compound  symmetry  theory  result
CaY2Pd  P4/mmm  r2SCAN  hyperbolic bandwidth 0.00 eV; average interband dielectric loss factor ε″ over the 800–2500 nm band 25
KNa2Pu2O7  Cmcm  r2SCAN  electron mass parallel to the a-axis 2.3 mₑ; electron effective mass along [010] 4.3 mₑ; electron effective mass me* along the c direction 14 mₑ